{"formula": "NbTa2CN2", "sg": "P-6m2", "xc": "r2SCAN", "computed band gap Eg [eV]": 0.0}